DFT results

With r²SCAN, we obtain for Ta3VO8 (space group Cm) a lowest plasma energy ħω_p over all polarisations of 0.14 eV, an intermediate principal plasma energy normalized to the largest of 0.39, a flat-surface solar absorptance of 72 %, a luminous transmittance in daylight (10 nm film) of 71 %, a plasmonic figure of merit −ε′/ε″ at 633 nm of 0.00 and a R(633 nm) of 27 %.

Calculations on intermetallic Na$_{3}$BaNiBi$_{5}$ (space group P4/nmm, No. 129) with r²SCAN yield a lowest plasma energy ħω_p over all polarisations of 0.77 eV, an intermediate principal plasma energy normalized to the largest of 1, a flat-surface solar absorptance of 34 %, a luminous transmittance in daylight (10 nm film) of 67 %, a plasmonic figure of merit −ε′/ε″ at 633 nm of 2.41 and a R(633 nm) of 66 %.